First-principles data

Sr6NiGe [P3m1]
functional: r²SCAN
cell volume: 350.5 Å³
number of atoms in the cell: 8

Sb2S [P-3m1]
functional: r²SCAN+D4
cell volume (Z = 3): 248.8 Å³

Mn2TaAl [Fm-3m]
functional: r²SCAN
cell volume (Z = 4): 232.2 Å³

silver
functional: PBEsol+D3(BJ)
cell volume (4 atoms): 63.69 Å³

CdClI [P-1]
functional: r²SCAN+D3(BJ)
cell volume (6 atoms): 183.1 Å³

Nb3Ru4Ag [I4/mmm]
functional: optB88-vdW
cell volume (Z = 2): 254.9 Å³
volume per atom: 15.93 Å³

ErPd2Si2 [I4/mmm]
functional: r²SCAN
cell volume (10 atoms): 167.1 Å³

lithium metasilicate [Cmc21]
functional: HSE06+D3
cell volume: 225.1 Å³
number of formula units Z: 4

chalcanthite (CuSO4·5H2O)
functional: BEEF-vdW
cell volume: 392.7 Å³
number of formula units Z: 2

Co2Pt5IrSi8 [Cm]
functional: MACE-MPA-0 (machine-learned potential)
cell volume (32 atoms): 457.8 Å³

Zr6CrSb2 [P-62m]
functional: HISS
cell volume (9 atoms): 191.9 Å³

Ta6AlSi [Pm-3]
functional: r²SCAN
cell volume: 135.7 Å³
number of atoms in the cell: 8

K2Mg5Sn3 [I4/mmm]
functional: r²SCAN
cell volume (Z = 2): 576.8 Å³

Li3CrF6 [P21/c]
functional: r²SCAN+rVV10
cell volume (20 atoms): 188.6 Å³
volume per atom: 9.430 Å³

LiHgC12 [P6/mmm]
functional: PBEsol
remark: doubtful: it relaxed to a cell whose proportions differ from the given one's by over 8%
cell volume: 170.8 Å³
number of atoms in the cell: 14

WO3(N2O4) [P21]
functional: r²SCAN+rVV10
cell volume (Z = 8): 1040 Å³

Sc2MnRu2Sn [P-3m1]
functional: PBEsol
cell volume: 96.46 Å³
number of formula units Z: 1
volume per atom: 16.08 Å³

Pb2HfTaO6 [P4/mmm]
functional: LDA
cell volume: 132.8 Å³
number of formula units Z: 1

LiAs [P4/mmm]
functional: revPBE
cell volume: 34.28 Å³
number of atoms in the cell: 2

RhPd5 [P4/mmm]
functional: r²SCAN
cell volume (Z = 1): 88.31 Å³

MgCdSe2 [Pmn21]
functional: PBEsol
cell volume: 217.2 Å³
number of formula units Z: 2

K2PdBi2 [Cmcm]
functional: r²SCAN
cell volume: 748.0 Å³
number of atoms in the cell: 20

HfNbCN [R3m]
functional: r²SCAN
cell volume (hexagonal axes, 12 atoms): 138.2 Å³
volume per atom: 11.52 Å³

Rb2FeF5 [P4/mmm]
functional: HSE06
cell volume: 157.8 Å³
number of atoms in the cell: 8
volume per atom: 19.73 Å³

LiTeO3F [C2/m]
functional: r²SCAN+D3(BJ)
cell volume (24 atoms): 338.0 Å³

Fr2Zn3I8 [Cm]
functional: r²SCAN+rVV10
cell volume: 1060 Å³
number of formula units Z: 2

Pd7Se2 [P21/c]
functional: PBEsol
cell volume (18 atoms): 275.9 Å³

Sc2HfAu [P4/mmm]
functional: PBEsol
cell volume (4 atoms): 81.97 Å³

BaAg2Sn3 [P6/mmm]
functional: BLYP
cell volume (6 atoms): 183.3 Å³

Sn4PtSe10 [P-3m1]
functional: r²SCAN+rVV10
cell volume (15 atoms): 379.9 Å³

ZrNiCuSi2 [I-4m2]
functional: SevenNet-l3i5 (machine-learned potential)
cell volume (Z = 2): 141.6 Å³

MgAu2O4 [I41]
functional: r²SCAN
cell volume: 333.5 Å³
number of formula units Z: 4